We ran rSCAN on TiNi3SiGe (P-6m2) and found that its E_form is -0.21 eV atom⁻¹.
We ran r2SCAN+U on MnOF (Pm, #6) and found that its E_form is -2.36 eV atom⁻¹.